Calculated properties

r²SCAN+SOC run on cubic Pb₂MgTeO₆ finished: spin splitting of the valence band = 0.00 meV, valence-band spin-splitting coefficient α = 0.00 eV Å, conduction band spin-splitting energy = 0.00 meV, spin-splitting coefficient α for conduction electrons = 0.00 eV Å